Computed values

GaB3N2P2, nanosheet, uniaxial strain εyy = +2%, y in-plane and ⊥ shortest lattice vector by HSEsol (remark: doubtful) => electron affinity 3.27 eV